Computed values

Within r2SCAN+rVV10, RhY₆Te₂ in P6̄2m is found to have a formation energy relative to the convex hull of 16 meV per atom, a cohesion energy of 5.03 eV atom⁻¹, a N(E_F) of 0.78 per eV per atom, a bare Sommerfeld coefficient of 16.56 mJ/(mol K²), a calculated density of 6.17 g cm⁻³ and a ΔE_f with SOC of -0.924 eV atom⁻¹. Ti₂CoSe₄ in C2/m was studied in r²SCAN, where its formation energy relative to the convex hull equals 25 meV per atom, its cohesion energy equals 4.55 eV atom⁻¹, its N(E_F) equals 0.46 per eV per atom, its bare Sommerfeld coefficient equals 7.56 mJ/(mol K²) and its calculated density equals 5.88 g cm⁻³. SrAl2Sn2 in I4/mmm was studied in r²SCAN, where its formation energy relative to the convex hull equals 119 meV per atom, its cohesion energy equals 3.34 eV atom⁻¹, its N(E_F) equals 0.21 per eV per atom, its bare Sommerfeld coefficient equals 2.50 mJ/(mol K²), its calculated density equals 4.68 g cm⁻³ and its ΔE_f with SOC equals -0.244 eV atom⁻¹. AlMn₅Sc₂B₂ in P4/mbm was studied in r²SCAN, where its formation energy relative to the convex hull equals 63 meV per atom, its cohesion energy equals 4.35 eV atom⁻¹, its N(E_F) equals 0.55 per eV per atom, its bare Sommerfeld coefficient equals 12.9 mJ/(mol K²) and its calculated density equals 5.29 g cm⁻³. Within r²SCAN, BaZn3Ga4 in P4/mmm is found to have a formation energy relative to the convex hull of 87 meV per atom, a cohesion energy of 2.47 eV atom⁻¹, a N(E_F) of 0.36 per eV per atom, a bare Sommerfeld coefficient of 6.88 mJ/(mol K²) and a calculated density of 6.30 g cm⁻³. Rh₂Ca₂Sr₃ in C2/m was studied in r²SCAN, where its formation energy relative to the convex hull equals 52 meV per atom, its cohesion energy equals 3.13 eV atom⁻¹, its N(E_F) equals 0.50 per eV per atom, its bare Sommerfeld coefficient equals 8.26 mJ/(mol K²) and its calculated density equals 4.03 g cm⁻³. PtCo₂V in P4/mmm was studied in r²SCAN, where its formation energy relative to the convex hull equals 79 meV per atom, its cohesion energy equals 5.21 eV atom⁻¹, its N(E_F) equals 0.63 per eV per atom, its bare Sommerfeld coefficient equals 5.96 mJ/(mol K²), its calculated density equals 12.17 g cm⁻³ and its ΔE_f with SOC equals -0.258 eV atom⁻¹. Ti3PS3 in I4132 was studied in r²SCAN, where its formation energy relative to the convex hull equals 51 meV per atom, its cohesion energy equals 5.25 eV atom⁻¹, its N(E_F) equals 0.30 per eV per atom, its bare Sommerfeld coefficient equals 4.97 mJ/(mol K²) and its calculated density equals 3.76 g cm⁻³. Within r2SCAN+rVV10, TaSbSe₄ in C2/m is found to have a formation energy relative to the convex hull of 21 meV per atom, a cohesion energy of 4.24 eV atom⁻¹, a N(E_F) of 0.18 per eV per atom, a bare Sommerfeld coefficient of 2.52 mJ/(mol K²), a calculated density of 6.69 g cm⁻³ and a ΔE_f with SOC of -0.583 eV atom⁻¹. Within r²SCAN, GaMoHf₂ in P4/mmm is found to have a formation energy relative to the convex hull of 52 meV per atom, a cohesion energy of 5.64 eV atom⁻¹, a N(E_F) of 0.44 per eV per atom, a bare Sommerfeld coefficient of 4.16 mJ/(mol K²), a calculated density of 12 g cm⁻³ and a ΔE_f with SOC of -0.346 eV atom⁻¹. Within r2SCAN+rVV10, PuCa₂N₂ in R3̄m is found to have a formation energy relative to the convex hull of 13 meV per atom, a cohesion energy of 4.74 eV atom⁻¹, a N(E_F) of 0.38 per eV per atom, a bare Sommerfeld coefficient of 4.45 mJ/(mol K²), a calculated density of 5.97 g cm⁻³ and a ΔE_f with SOC of -1.217 eV atom⁻¹. Within r²SCAN, Zn₃RuLa₄ in I4/mmm is found to have a formation energy relative to the convex hull of 63 meV per atom, a cohesion energy of 3.60 eV atom⁻¹, a N(E_F) of 0.62 per eV per atom, a bare Sommerfeld coefficient of 11.60 mJ/(mol K²) and a calculated density of 7.00 g cm⁻³.